Calculations on ScCo2Si4 (scandium cobalt silicide) in Pnma, No. 62 with r2SCAN meta-GGA yield a conventional cell volume of 362.6 Å³ and a number of formula units Z of 4.
With r2SCAN meta-GGA, we obtain for MgPd3Ag2 in P-3m1 a volume of the unit cell (Z = 1) of 95.40 Å³.
Calculations on Ni2GaSi3 (nickel gallium silicide) in P-4m2, No. 115 with r2SCAN meta-GGA yield a volume of the unit cell of 79.80 Å³, a number of atoms in the cell of 6 and a volume per atom of 13.30 Å³.
Calculations on h-BN in P63/mmc, No. 194 with DFT-LDA yield a conventional cell volume (4 atoms) of 34.82 Å³.
Calculations on Na2Ni3 in C2/m with DFT (PBEsol) yield a unit-cell volume of 166.6 Å³, a number of atoms in the cell of 10 and a volume per atom of 16.66 Å³.
Calculations on Bi2ZnFeTe5 in P-1 with r2SCAN+rVV10 yield a cell volume V (Z = 8) of 2282 Å³.
With r2SCAN meta-GGA, we obtain for BiV3O9 (bismuth vanadium oxide) in C2221, No. 20 a unit cell volume (52 atoms) of 797.2 Å³.
Calculations on La3ScO6 in P3m1 with DFT (PBEsol) yield a unit cell volume (Z = 1) of 147.3 Å³ and a volume per atom of 14.73 Å³.
Calculations on Cs2NaSb (cesium sodium antimonide) in P63/mmc, No. 194 with BEEF-vdW yield a conventional cell volume (8 atoms) of 395.5 Å³.
Calculations on Zn8Cs3Sb4As4 in P4/mmm, No. 123 with r2SCAN+rVV10 yield a volume of the unit cell (Z = 1) of 537.9 Å³.
With r2SCAN meta-GGA, we obtain for V2Co3Ni3 intermetallic in Pmmm, No. 47 (remark: doubtful) a cell volume (8 atoms) of 87.47 Å³.
With LC-ωPBE, we obtain for LiNbPtCd intermetallic in F-43m, No. 216 a unit cell volume (Z = 4) of 244.9 Å³.
With HSE06 hybrid DFT, we obtain for PdPbSe2O6 in C2/c, No. 15 a volume of the conventional unit cell (40 atoms) of 657.9 Å³.
With r2SCAN meta-GGA, we obtain for TiW3 intermetallic in P4/mmm, No. 123 a unit cell volume of 63.12 Å³ and a number of atoms in the cell of 4.
With MACE-MPA-0 (machine-learned potential), we obtain for IrB (iridium boride) in Cmcm, No. 63 a unit cell volume (8 atoms) of 90.34 Å³.
With r2SCAN+rVV10, we obtain for C18H36N8O8S2 in P-1 a volume of the unit cell (Z = 1) of 610.6 Å³.